Calculated properties

Calculations on Hf2NbMn8Al (space group P3m1) with DFT-r2SCAN yield a states at the Fermi level per eV per atom of its element (Hf 5d) of 0.73, a states at the Fermi level per eV per atom of its element (Nb 4d) of 1.10, a states at the Fermi level per eV per atom of its element (Mn 3d) of 0.60 and a states at the Fermi level per eV per atom of its element (Al 3p) of 0.20.